[r²SCAN+U] CuMnVO4 [Cmcm]: unit cell volume (Z = 4) = 324.0 Å³
[rev-vdW-DF2] Sn3TiTe8 [C2/m, no. 12]: volume of the conventional unit cell = 728.8 Å³, number of atoms in the cell = 24, volume per atom = 30.36 Å³
[r²SCAN+D3(BJ)] Pt5PdTe12 [C2/m]: volume of the conventional unit cell = 933.9 Å³, number of formula units Z = 2
[r²SCANh] B1 caesium fluoride: unit cell volume = 216.2 Å³, number of atoms in the cell = 8, volume per atom = 27.02 Å³
[GGA-PBE] Nb4FeSi [P4/mcc, no. 124]: unit cell volume (12 atoms) = 195.6 Å³
[r²SCAN+rVV10] Ba3Sn2O7 [I4/mmm, no. 139]: unit-cell volume = 367.0 Å³, number of formula units Z = 2
[r²SCAN] Pb4SnS5 [I4/m]: unit cell volume = 525.0 Å³, number of atoms in the cell = 20, volume per atom = 26.25 Å³
[MACE-MPA-0 (machine-learned potential)] Mn3SnC [Pm-3m, no. 221]: conventional cell volume = 62.07 Å³, number of formula units Z = 1, volume per atom = 12.41 Å³
[GGA-PBEsol] Cu2HgSnTe4 [Fmm2, no. 42]: unit-cell volume (32 atoms) = 943.2 Å³, volume per atom = 29.47 Å³
[GFN1-xTB (tight binding)] WMoSSe3 [P3m1]: volume of the unit cell = 112.6 Å³, number of atoms in the cell = 6
[GGA-PBEsol] ZrSi5C6 [P3m1, no. 156]: unit cell volume = 135.0 Å³, number of formula units Z = 1, volume per atom = 11.25 Å³
[r²SCAN] LaAg [Pnma, no. 62]: unit cell volume = 229.4 Å³, number of atoms in the cell = 8
[r²SCAN] Cr2Ge [P-3m1]: conventional cell volume = 45.69 Å³, number of formula units Z = 1
[r²SCAN] SnSi2Ge3 [P3m1, no. 156]: unit-cell volume = 141.9 Å³, number of formula units Z = 1, volume per atom = 23.65 Å³
[MACE-MPA-0 (machine-learned potential)] Ba2NbPbO6 [P4/mmm]: unit cell volume (10 atoms) = 161.8 Å³, volume per atom = 16.18 Å³
[WC] Mg4LaAg [P4/mmm, no. 123]: conventional cell volume = 138.4 Å³, number of atoms in the cell = 6, volume per atom = 23.06 Å³
[PET-OMAD-S (machine-learned potential)] Al2PAs [R3m, no. 160]: conventional cell volume (hexagonal axes) = 259.6 Å³, number of formula units Z = 3
[r²SCAN+rVV10] K16ZrSi7Se8S16 [Cm, no. 8]: unit cell volume = 2720 Å³, number of formula units Z = 2, volume per atom = 28.33 Å³
[MACE-MPA-0 (machine-learned potential)] Fe3Pt2Ni5 [P3m1, no. 156]: volume of the unit cell (Z = 1) = 126.3 Å³
[HSE] pilsenite (Bi4Te3): unit-cell volume (hexagonal axes) = 739.7 Å³, number of formula units Z = 3, volume per atom = 35.22 Å³
[r²SCAN+U] Ca5Mn4O10 [C2]: volume of the conventional unit cell = 487.9 Å³, number of atoms in the cell = 38, volume per atom = 12.84 Å³
[Stillinger-Weber (force field)] HgCdTe2 [R3m]: conventional cell volume (hexagonal axes) = 406.0 Å³, number of formula units Z = 3
[SevenNet-0 (machine-learned potential)] MoMn3Pd12 [P4/mmm, no. 123]: conventional cell volume (Z = 1) = 245.6 Å³, volume per atom = 15.35 Å³
[GGA-PBEsol] Cu4SnSiS6 [Cm, no. 8]: cell volume V (24 atoms) = 438.9 Å³
[PET-OMat-S (machine-learned potential)] LuMn6Se8 [Fm-3m, no. 225] (remark: not the ground state): unit-cell volume = 1783 Å³, number of formula units Z = 4
[rev-vdW-DF2] Mo4SSe6Te [Cm, no. 8]: volume of the conventional unit cell = 500.0 Å³, number of formula units Z = 2
[r²SCAN+U] YBiCr2O8 [F222, no. 22]: unit cell volume (48 atoms) = 655.7 Å³
[HSE] Hf2Pt12AlGa [I4/mmm, no. 139]: cell volume = 492.4 Å³, number of formula units Z = 2
[HISS] V4ZnAlC2 [P-6m2, no. 187]: unit cell volume = 91.75 Å³, number of atoms in the cell = 8, volume per atom = 11.47 Å³
[r²SCAN-L] Ca4Au [Pm-3m, no. 221]: cell volume (5 atoms) = 191.8 Å³, volume per atom = 38.35 Å³
[r²SCAN+rVV10] ScInSe3 [P21/m]: volume of the conventional unit cell = 521.8 Å³, number of atoms in the cell = 20
[SCAN+rVV10] Al8Pb [I4/mmm, no. 139]: conventional cell volume = 320.6 Å³, number of atoms in the cell = 18